Simulation summary

C24H24MnN6O8S2 (#2) by HSE → calculated band gap 2.40 eV
Ba2Cu3AgO4 (barium copper silver oxide) (#12), -1% uniaxial strain along [010] by HSE → calculated smallest direct gap 2.924 eV
Ag2Cu3Cl8 (silver copper chloride) (#2) by r²SCAN → nearest neighbours (Cu–Cl) 2.29 Å, nearest neighbours (Ag–Cl) 2.59 Å
GeHgTe4Tl2 (#121) by HSE → calculated least direct gap 0.69 eV, calculated band gap with spin-orbit coupling 0.33 eV, calculated least direct gap with spin-orbit coupling 0.56 eV
AgSn2TeS3 (R-3m) by r²SCAN+rVV10 → mean Bader basin volume (Ag) 21.4 Å³, mean Bader basin volume (Sn) 18.3 Å³, mean Bader basin volume (Te) 42.5 Å³, mean Bader basin volume (S) 26.4 Å³
NaInNpBr6 (sodium indium neptunium bromide) (#163) by r²SCAN+rVV10 → energy above hull 107 meV/atom, cohesive energy 3.42 eV/atom, density 4.52 g/cm³, formation energy with spin-orbit coupling -1.460 eV/atom
dicobalt nitride (#60) by r²SCAN+SOC → magnetic anisotropy constant 0.61 MJ/m³, magnetic anisotropy energy 0.052 meV per magnetic atom
CsBiHg2S4 (cesium bismuth mercury sulfide) (#23) by r²SCAN+SOC → valence spin splitting 33 meV, conduction spin splitting 85 meV
zinc chloride (010)/LiRhO2(10-14) heterojunction by r²SCAN+rVV10 with HSE06 band edges → valence offset (film less substrate) -2.00 eV, conduction offset (film less substrate) 0.184 eV
Ce3AuS6 (cerium gold sulfide) (#36) by r²SCAN → band centre from the valence band top (filled shells, S 3p) -2.73 eV
ordered InAs0.25P0.75 (#215), O_P by r²SCAN+rVV10 with HSE06 band edges → unpaired electrons (charge +1) 0.00, unpaired electrons (charge 0) 1, unpaired electrons (charge -1) 0.00
TiCrB (titanium chromium boride) (#12) by r²SCAN → states at the Fermi level 0.56 per eV per atom
Pd5AlSb (palladium aluminum antimonide) (#123) by r²SCAN → mean Bader basin volume (Pd) 18.0 Å³, mean Bader basin volume (Al) 5.6 Å³, mean Bader basin volume (Sb) 17.3 Å³
silicon(111) with a GST124(0001) overlayer by r²SCAN+rVV10 → shortest distance across 2.66 Å
TlReF6 (C2/m) by r²SCAN → energy above hull 0.0 meV/atom, cohesive energy 4.19 eV/atom, density 6.32 g/cm³, formation energy with spin-orbit coupling -2.301 eV/atom
Bi2Se2Te (#160), free-standing 2D crystal, 2 layers by PBEsol+D3 (remark: doubtful) → surface electron affinity 4.61 eV